| compound | symmetry | theory | cell volume [Å³] | number of formula units Z |
|---|---|---|---|---|
| BiSb3Se2Te4 | Cm | PBE+D3(BJ) | 604.2 | 2 |